Simulation summary

| Compound | Space group | Method | Result |
|---|---|---|---|
| Ni2CuAl5 | P2 | PBEsol | unit cell volume (8 atoms) 105.5 Å³ |
| C1b MnPtSn | - | PBE | unit cell volume 245.7 Å³; number of formula units Z 4; volume per atom 20.47 Å³ |
| Si3Sn | Fm-3m | GFN1-xTB (tight binding) | unit cell volume (16 atoms) 273.4 Å³; volume per atom 17.09 Å³ |
| Y8AsP3Sb4 | I4/mmm | PET-OMat-S (machine-learned potential) | unit cell volume 854.2 Å³; number of formula units Z 2; volume per atom 26.69 Å³ |
| Au | Im-3m | r²SCAN | unit cell volume 35.33 Å³; number of atoms in the cell 2 |
| MgCd3O4 | Amm2 | PBEsol | unit cell volume 241.7 Å³; number of formula units Z 2 |
| Mg4SnSe5 | Imm2 | r²SCAN | unit cell volume 563.2 Å³; number of atoms in the cell 20 |
| InPN2 | P3m1 | MACE-MPA-0 (machine-learned potential) | unit cell volume (Z = 1) 65.40 Å³ |
| CaSc4Si3 | Cmcm | PBE | unit cell volume (Z = 4) 671.4 Å³ |
| B1 uranium antimonide | - | LDA | unit cell volume 220.4 Å³; number of formula units Z 4 |
| W3Mo | Cmmm | PBEsol | unit cell volume 124.8 Å³; number of atoms in the cell 8; volume per atom 15.60 Å³ |
| Au3BiSe4 | I-42m | r2SCAN+D3(BJ) | unit cell volume 439.0 Å³; number of formula units Z 2; volume per atom 27.44 Å³ |